{"formula": "Br14Ca5Ge5H2", "sg": "#156", "xc": "vdW-DF-cx", "volume of the unit cell [Å³]": 764.7, "number of formula units Z": 1, "volume per atom [Å³]": 29.41}
{"formula": "scheelite-type MoO4Pb", "xc": "optB86b-vdW", "unit-cell volume (24 atoms) [Å³]": 360.2, "volume per atom [Å³]": 15.01}
{"formula": "CuMgP", "sg": "#62", "xc": "LDA", "unit cell volume [Å³]": 168.8, "number of atoms in the cell": 12, "volume per atom [Å³]": 14.07}
{"formula": "S2TaV", "sg": "#194", "xc": "r2SCAN+rVV10", "cell volume V (Z = 2) [Å³]": 119.0}
{"formula": "As2HfRh2Zr", "sg": "#115", "xc": "PBEsol+U", "conventional cell volume [Å³]": 109.2, "number of formula units Z": 1}
{"formula": "Cl4OW", "sg": "#79", "xc": "r2SCAN", "cell volume V (12 atoms) [Å³]": 306.6}
{"formula": "BaP2Pd2Th", "sg": "#194", "xc": "r2SCAN", "volume of the conventional unit cell [Å³]": 267.1, "number of formula units Z": 2, "volume per atom [Å³]": 22.26}
{"formula": "InV2", "sg": "#63", "xc": "PET-MAD-S 1.6 (machine-learned potential)", "unit-cell volume (12 atoms) [Å³]": 189.3}